Calculated properties

r2SCAN with HSE06's shift gives amorphous As31Te69 (remark: a learned potential made the glass) an index of refraction (n) for 1550 nm light of 4.605. r2SCAN with HSE06's shift gives amorphous Ge46In16Se38 (remark: a learned potential made the glass) an index of refraction (n) for 1550 nm light of 4.232.